| crystal | symmetry | theory | Li–Br nearest-neighbor distance [Å] | Sn–Br nearest-neighbor distance [Å] | Na–Br nearest-neighbor distance [Å] |
|---|---|---|---|---|---|
| Br6 Li1 Na2 Sn1 | R3 | r²SCAN+rVV10 | 2.68 | 2.76 | 2.89 |